First-principles data

| Compound | Symmetry | Functional | Result |
|---|---|---|---|
| ScCuZnP₂ | P3m1 | DFT (r2SCAN) | unit-cell volume (5 atoms) 81.20 Å³; volume per atom 16.24 Å³ |
| AlB₃N₂As₂ | Pmm2 | HSE06+D3 | unit cell volume (8 atoms) 116.1 Å³ |
| In₂GaAlN₄ | I4̄2m | GFN1-xTB (tight binding) | volume of the unit cell (16 atoms) 235.0 Å³ |
| In2AlI7 | P1 | r²SCAN+rVV10 | conventional cell volume 433.7 Å³; number of formula units Z 1 |
| Ba₂ScNbO₆ | P4/mmm | DFT-PBEsol | unit-cell volume (10 atoms) 137.7 Å³ |
| Pt₂B | P6₃/mmc | DFT (r2SCAN) | unit-cell volume 76.74 Å³; number of atoms in the cell 6 |
| Au₃NbSeS₃ | R3m | PET-OMAD-S (machine-learned potential) | unit cell volume (hexagonal axes, Z = 3) 619.9 Å³ |
| FeMn₃ | Pm3̄m | PET-OMat-S (machine-learned potential) | conventional cell volume (Z = 1) 45.11 Å³; volume per atom 11.28 Å³ |
| LaCu₃ | Cmcm | DFT (r2SCAN) | volume of the unit cell (16 atoms) 281.0 Å³ |
| MgAg₂SnTeSe₃ | Cm | SevenNet-l3i5 (machine-learned potential) | conventional cell volume (16 atoms) 476.7 Å³ |
| LiCo3CrS5 | R-3m | DFT (r2SCAN) | cell volume (hexagonal axes) 1027 Å³; number of atoms in the cell 60; volume per atom 17.12 Å³ |
| MgZn₂Se₃ | P6₃mc | DFT-PBEsol | cell volume (12 atoms) 283.1 Å³; volume per atom 23.59 Å³ |
| Sn₂S₃Se | P3m1 | rev-vdW-DF2 | conventional cell volume 142.9 Å³; number of atoms in the cell 6 |
| In₂GaAlP₄ | I4̄ | DFT-PBEsol | unit cell volume (16 atoms) 362.3 Å³ |
| CuMnOSe | P21/m | HSE06+D3 | unit cell volume (16 atoms) 250.4 Å³ |
| CdSO4 | I-4 | DFT (r2SCAN) | unit-cell volume (Z = 2) 175.3 Å³ |
| BiAsCr2O6 | R3 | DFT-PBE | unit cell volume (hexagonal axes) 369.9 Å³; number of atoms in the cell 30 |
| YPt2NiGa4 | R-3m | r²SCAN+rVV10 | unit cell volume (hexagonal axes) 388.5 Å³; number of atoms in the cell 24 |
| SrLaPd₆Au₄ | Immm | AM05 | unit-cell volume (Z = 2) 455.5 Å³ |
| CaSiAs₂S₆ | P1 | DFT (r2SCAN) | cell volume (Z = 8) 2046 Å³ |
| B2 WMo | - | DFT (r2SCAN) | unit cell volume (2 atoms) 31.65 Å³ |
| Cs₂SnH₆ | P3̄m1 | r²SCANh | unit cell volume 163.3 Å³; number of atoms in the cell 9 |
| GaAl₂P₃ | P3m1 | DFT (r2SCAN) | unit-cell volume (Z = 1) 122.4 Å³; volume per atom 20.40 Å³ |
| Mg3Al9O15N | Pm | DFT (r2SCAN) | volume of the unit cell (28 atoms) 262.1 Å³ |